DFT results

* Sr2FeRh2 [C2/c]: DFT-r2SCAN magnetic moment 0.0 μB per atom
* B2 NiMn [Pm-3m], +4.5% uniaxial strain along [111]: AM05 magnetic moment 2.2 μB per atom
* CaScZn2Ge2 [P-3m1]: DFT (LDA) mean density of states in a window of roughly ±0.2 eV centred on E_F 0.383 states/eV per atom
* V3Cr5 [Cmmm], Nb substituting for V (site 1 of 2), 1 in 12: DFT-HSE06 substitution energy E_sub 0.7 eV
* Sr2LaF7 [R3m]: r²SCAN + SOC r2SCAN+SOC band gap 5.79 eV
* Tl5LaCl8 [I-4]: r²SCAN+rVV10 mean Bader basin volume V_Bader of Tl 29.7 Å3, mean Bader basin volume V_Bader of La 20.0 Å3, mean Bader basin volume V_Bader of Cl 28.6 Å3
* BiSiF7 [P21]: DFT-r2SCAN Kurtz–Perry effective second-harmonic generation coefficient d_KP 0.19 pm/V, largest second-harmonic generation d coefficient for all-parallel polarisations 0.32 pm/V, Miller's ratio 0.066 pm/V
* Li4AlCrO6 [C2]: r²SCAN+U CBM effective mass 7.70 m_e
* Li2BeBr4 [I-42m]: DFT-HSE06 theoretical bandgap 6.4 eV
* ordered In0.5Ga0.5Se [Pmn21]: PET-OMAD-S (machine-learned potential) enthalpy of formation -0.5 eV/atom
* KAgC2 [P4/mmm]: AFQMC atomisation energy per atom 4.383 eV/atom
* MgVO3 [Pnma]: DFT-HSE06 theoretical bandgap 2.0 eV